Computed values

GGA-PBEsol run on ordered Hf0.75Zr0.25Mo2 (space group R3m) finished: cell volume V (hexagonal axes) = 634.0 Å³, number of atoms in the cell = 36
r²SCAN run on BaPbCl4 (space group P4/mmm) finished: volume of the conventional unit cell = 183.9 Å³, number of formula units Z = 1
r²SCAN run on Ag4Zn3 (space group I4/mmm) (remark: doubtful: it relaxed to a cell whose proportions differ from the given one's by over 8%) finished: cell volume V = 221.7 Å³, number of atoms in the cell = 14, volume per atom = 15.84 Å³
GGA-PBEsol run on RbNaO (space group P4/nmm) finished: unit-cell volume = 133.5 Å³, number of formula units Z = 2
SevenNet-l3i5 (machine-learned potential) run on Sc4InSiC2 (space group P-6m2) finished: volume of the conventional unit cell (8 atoms) = 139.1 Å³, volume per atom = 17.38 Å³
PET-OMat-S (machine-learned potential) run on Pt3Au (space group Pm-3m) finished: volume of the unit cell (Z = 1) = 64.53 Å³
MACE-MPA-0 (machine-learned potential) run on TiAl3-type VPt3 finished: cell volume (8 atoms) = 119.7 Å³, volume per atom = 14.96 Å³
r²SCAN run on Pb3S2Te (space group P-3m1) finished: cell volume V (12 atoms) = 350.4 Å³
DFT-LDA run on rubidium calcium fluoride (space group P4/mbm) finished: volume of the conventional unit cell = 162.5 Å³, number of formula units Z = 2
GGA-PBEsol run on LuSc3S3O4 (space group Amm2) finished: unit cell volume (22 atoms) = 313.3 Å³
WC run on SrMg2N2 (space group P-3m1) finished: unit cell volume = 72.46 Å³, number of formula units Z = 1
DFT-LDA run on In5P3As2 (space group Imm2) finished: volume of the conventional unit cell (20 atoms) = 511.7 Å³, volume per atom = 25.59 Å³
PBE+D3(BJ) run on AuScCl4 (space group C2/m) finished: unit cell volume = 309.9 Å³, number of atoms in the cell = 12
SevenNet-0 (machine-learned potential) run on lanthanum silver oxysulfide (space group I-4m2) finished: cell volume = 321.5 Å³, number of formula units Z = 4
HSEsol run on TlSbP2S6 (space group P21) finished: unit-cell volume (Z = 2) = 483.4 Å³, volume per atom = 24.17 Å³
BLYP+D3 run on ordered Mg0.25Zn0.75O (space group Pmm2) finished: volume of the conventional unit cell (8 atoms) = 99.85 Å³